{"compound": "NaBeAs", "space_group": "F-43m", "method": "HSEsol", "unit cell volume (12 atoms) [Å³]": 191.4}
{"compound": "Cd", "space_group": "P-3m1", "method": "r2SCAN+rVV10", "unit cell volume [Å³]": 107.6, "number of atoms in the cell": 5}
{"compound": "RhOF", "space_group": "Pnma", "method": "r2SCAN meta-GGA", "unit cell volume (Z = 4) [Å³]": 136.0}
{"compound": "B1-MoN", "space_group": "Fm-3m", "method": "DFT (PBE)", "unit cell volume [Å³]": 82.22, "number of formula units Z": 4, "volume per atom [Å³]": 10.28}
{"compound": "Nb4VB6", "space_group": "Cmmm", "method": "PET-MAD-S 1.6 (machine-learned potential)", "unit cell volume [Å³]": 231.1, "number of atoms in the cell": 22, "volume per atom [Å³]": 10.50}
{"compound": "NaCdGaTe3", "space_group": "Cm", "method": "MACE-MPA-0 (machine-learned potential)", "unit-cell volume [Å³]": 434.1, "number of formula units Z": 2}
{"compound": "Mg5Pt4Ga", "space_group": "P4/mmm", "method": "r2SCAN meta-GGA", "unit cell volume [Å³]": 159.6, "number of atoms in the cell": 10}
{"compound": "Ti2IrSi2", "space_group": "P4/mbm", "method": "r2SCAN meta-GGA", "volume of the conventional unit cell [Å³]": 145.7, "number of formula units Z": 2}